DFT results

optB86b-vdW predicts that tetragonal OsLuSi3 [#107] has a unit cell volume of 169.1 Å³ and a number of formula units Z of 2. DFT-r2SCAN predicts that Ba5Al5Ge [P-6m2] has a unit cell volume (11 atoms) of 346.5 Å³ and a volume per atom of 31.50 Å³. DFT-PBE gives tetragonal ordered Mg0.4Zn0.6O [#119] a unit cell volume of 245.9 Å³, a number of atoms in the cell of 20 and a volume per atom of 12.30 Å³. DFT-r2SCAN gives rhombohedral PdMg16La2 [#160] a unit cell volume (hexagonal axes, 57 atoms) of 1362 Å³. DFT-r2SCAN predicts that trigonal CuLu3O5 [#165] has a unit cell volume of 704.7 Å³ and a number of atoms in the cell of 54. SevenNet-l3i5 (machine-learned potential) predicts that SrZrCo4Ge4 [C2/m] has a unit cell volume (Z = 2) of 318.3 Å³. r2SCAN+D3(BJ) predicts that trigonal beryllium telluride [#164] has a unit cell volume (Z = 2) of 93.76 Å³. PET-MAD-S 1.6 (machine-learned potential) predicts that orthorhombic GaBa2Se [#63] has a unit cell volume of 585.8 Å³ and a number of atoms in the cell of 16. DFT-PBE gives LaLuY2O6 [P3m1] a unit cell volume (Z = 1) of 141.9 Å³. SevenNet-0 (machine-learned potential) gives rhombohedral HoLiO2 [#166] a unit cell volume (hexagonal axes) of 148.5 Å³ and a number of formula units Z of 3. DFT-r2SCAN gives orthorhombic AgHfSc [#62] a unit cell volume of 249.9 Å³, a number of atoms in the cell of 12 and a volume per atom of 20.83 Å³. PET-OMAD-S (machine-learned potential) predicts that CaF2 [Fm-3m] has a unit cell volume of 159.1 Å³, a number of formula units Z of 4 and a volume per atom of 13.26 Å³. PET-OMAD-S (machine-learned potential) gives orthorhombic Zn3PbSe3Te [#25] a unit cell volume of 217.9 Å³ and a number of atoms in the cell of 8. DFT-r2SCAN predicts that vaterite calcium carbonate (Ama2 model) has a unit cell volume of 245.0 Å³ and a number of atoms in the cell of 20. DFT-PBEsol predicts that rhombohedral MoRbBr6 [#166] has a unit cell volume (hexagonal axes) of 754.0 Å³ and a number of formula units Z of 3. DFT-r2SCAN gives NiS [P42/mmc] a unit cell volume of 62.41 Å³, a number of atoms in the cell of 4 and a volume per atom of 15.60 Å³.